DFT results

1. Ba3Lu2O7 in I4/mmm, no. 139: HSE06 conventional cell volume (Z = 2) 404.9 Å³
2. Li2InBi in Fm-3m, no. 225: r2SCAN+rVV10 conventional cell volume 347.4 Å³, number of formula units Z 4
3. Mg14GeO13 in R-3m, no. 166: r2SCAN conventional cell volume (hexagonal axes) 830.8 Å³, number of atoms in the cell 84, volume per atom 9.890 Å³
4. KCuF2 in I-42d, no. 122: PBEsol+D3(BJ) (remark: doubtful: it relaxed to a cell whose proportions differ from the given one's by over 8%) conventional cell volume (Z = 4) 230.9 Å³, volume per atom 14.43 Å³